First-principles data

Ba2HfSe4 (I4/mmm), hole-type charge carriers by HSE06 + SOC => peak thermoelectric power factor per relaxation time at 300 K 20 ×10¹⁰ W/(m K² s), peak thermoelectric power factor per relaxation time at 600 K 44 ×10¹⁰ W/(m K² s), peak thermoelectric power factor per relaxation time at 900 K 53 ×10¹⁰ W/(m K² s)
Ag2S2SeSn (Cmc21), electron carriers by r²SCAN + SOC (remark: The undoped crystal's own electrons and holes change the coefficient by 10 μV/K or more up to 10¹⁸ per cm³ at 600 K and up to 10¹⁹ at 900 K, and the second set's often at heavier doping and lower temperature too. Those values hang on the gap, and on giving electrons and holes the same relaxation time. r2SCAN usually makes a gap too narrow. HSE06 gives these bands a gap of 1.04 eV) => peak thermoelectric power factor per relaxation time at 300 K 1.2 ×10¹⁰ W/(m K² s), peak thermoelectric power factor per relaxation time at 600 K 3.3 ×10¹⁰ W/(m K² s), peak thermoelectric power factor per relaxation time at 900 K 5.9 ×10¹⁰ W/(m K² s)
AgBiS8Y4 (R3m), electron carriers by r²SCAN + SOC => maximum S²σ/τ at 300 K for abs(S) ≥ 100 μV/K 5.2 ×10¹⁰ W/(m K² s)
CaTa4O11 (P6322), electrons by HSE06 + SOC => peak thermoelectric power factor per relaxation time at 600 K 16 ×10¹⁰ W/(m K² s), peak thermoelectric power factor per relaxation time at 900 K 21 ×10¹⁰ W/(m K² s)
Li3NaSi6 (Pnma), hole-type charge carriers by r²SCAN + SOC (remark: The undoped crystal's own electrons and holes change the coefficient by 10 μV/K or more up to 10¹⁸ per cm³ at 300 K, up to 10¹⁹ at 600 K and up to 10²⁰ at 900 K, and the second set's often at heavier doping and lower temperature too. Those values hang on the gap, and on giving electrons and holes the same relaxation time. r2SCAN usually makes a gap too narrow. HSE06 gives these bands a gap of 0.47 eV) => peak thermoelectric power factor per relaxation time at 300 K 3.8 ×10¹⁰ W/(m K² s), peak thermoelectric power factor per relaxation time at 600 K 9.0 ×10¹⁰ W/(m K² s)
Sr6P3N (R-3), electrons by r²SCAN + SOC => peak thermoelectric power factor per relaxation time at 300 K 2.1 ×10¹⁰ W/(m K² s), peak thermoelectric power factor per relaxation time at 600 K 5.6 ×10¹⁰ W/(m K² s), peak thermoelectric power factor per relaxation time at 900 K 9.5 ×10¹⁰ W/(m K² s)
As4CdGa4S (R3m), hole-type charge carriers by HSE06 + SOC => maximum S²σ/τ at 300 K for abs(S) ≥ 100 μV/K 2.3 ×10¹⁰ W/(m K² s), maximum S²σ/τ at 600 K for abs(S) ≥ 100 μV/K 8.7 ×10¹⁰ W/(m K² s)
β-CuI (P-3m1), electron carriers by r²SCAN + SOC => maximum S²σ/τ at 300 K for abs(S) ≥ 100 μV/K 2.1 ×10¹⁰ W/(m K² s), maximum S²σ/τ at 600 K for abs(S) ≥ 100 μV/K 5.9 ×10¹⁰ W/(m K² s)